At the r2SCAN meta-GGA level, Cu4Ni4Ca3 [No. 217] shows a dNN(Ni–Cu) of 2.30 angstrom and a dNN(Ca–Cu) of 2.96 angstrom.